Simulation summary

orthorhombic Al3Au4Mg2 (Cmce)
functional: DFT (r2SCAN)
energy above hull: 64 meV/atom
cohesive energy: 3.57 eV/atom
states at Fermi level: 0.29 per eV per atom
unenhanced Sommerfeld coefficient: 6.12 mJ/(mol K²)
density: 9.48 g/cm³
formation energy with spin-orbit coupling: -0.499 eV/atom